First-principles data

InSI (P2_1/c) / HSE06 / calculated least direct gap 2.90 eV / calculated band gap with spin-orbit coupling 2.64 eV / calculated least direct gap with spin-orbit coupling 2.64 eV
MoBeO3 (P2_1/c) / r²SCAN / calculated least direct gap 0.51 eV
Fr2LiGdI6 (Fm-3m) / HSE06 / calculated least direct gap 3.80 eV / calculated band gap with spin-orbit coupling 3.44 eV
K3Ca2OsO6 (C2/m) / HSE06 / calculated least direct gap 3.00 eV
AlInSb2 (I-42d) / HSE06 / calculated least direct gap 1.33 eV / calculated band gap with spin-orbit coupling 1.10 eV / calculated least direct gap with spin-orbit coupling 1.10 eV
YMnInO5 (Cm) / r2SCAN+U / calculated least direct gap 1.75 eV
RhFrF4 (C2/c) / HSE06 / calculated least direct gap 2.53 eV / calculated band gap with spin-orbit coupling 2.47 eV / calculated least direct gap with spin-orbit coupling 2.47 eV
C4H12AgNS5 (Cc) / HSE06 / calculated least direct gap 2.81 eV / calculated band gap with spin-orbit coupling 2.81 eV